Simulation summary

formula & space group & method & refractive index at 589 nm with excitons \\
\hline
La₂Al₃LuO₉ & P3m1, #156 & HSE06+BSE & 2.147 \\